First-principles data

At the r²SCAN+rVV10 level, PdBa3As [#14] shows an As-site Vzz of 2.33 ×10²¹ V/m², a (Vxx − Vyy)/Vzz at the As site of 0.74, an abs(CQ) for As of 17.5 MHz and a highest As NQR frequency of 9.53 MHz.

According to HSE06, Li8IrO6 [R-3] has a calculated VBM–CBM gap of 1.60 eV.

At the r²SCAN level, aluminium niobate [#60] shows a me* of 1.30 mₑ.

At the r²SCAN with HSE06 band edges level, WIr3 on AlAs(001) (remark: this method failed its lab check) shows an n-type Schottky barrier of 0.80 eV and a p-type Schottky barrier of 1.19 eV.

At the r²SCAN level, Au3BaP [#63] shows a shortest Au–P bond length of 2.42 angstrom and a shortest Ba–P bond length of 3.47 angstrom.

According to B3LYP, BiAs3Se6 [#11] has a calculated VBM–CBM gap of 1.52 eV.

At the HSE06 level, Na3TlN4O12 [#155] shows a calculated minimum vertical gap between the valence and conduction bands of 4.83 eV, a calculated band gap including spin-orbit coupling of 4.78 eV and a calculated minimum vertical band gap in the presence of SOC of 4.79 eV.

At the r²SCAN+U level, YMoO3 [Pnma] shows a magnetisation μ0M of 0.00 T and a lowest energy among non-FM spin configurations, referenced to FM of -59 meV per magnetic atom.